crystal	space group	functional	remark	result
Cd4Nb2O9	P3c1	DFT (r2SCAN)	-	net magnetic moment 0.00 μB per formula unit
ThRuIn	Pnma	DFT (r2SCAN)	-	magnetic moment 0.00 μB/formula unit
PtCoSr2O6	#87	DFT (PBEsol)	another spin order may be lower	magnetic moment 2.85 μB per formula unit
UCs2I6	#164	SOGGA11	another spin order may be lower	net moment per formula unit 2.00 μB
SnCu2Te2S	#36	HSE06+D3	-	net magnetic moment 0.00 μB/formula unit
Bi4B6O15	C2/c	DFT (r2SCAN)	-	total magnetic moment 0.00 μB per formula unit
NiGd2As2	#194	DFT (r2SCAN)	the magnetic order is undecided	total magnetic moment 0.00 μB/formula unit
Pd5B2	C2/c	DFT (PBEsol)	-	net magnetic moment 0.00 μB per formula unit